{"formula": "CrVO4-type titanium(III) phosphate (110)", "sg": "Cmcm", "case": "top layer P, then O", "xc": "r2SCAN+U", "computed surface bandgap Eg [eV]": 1.13}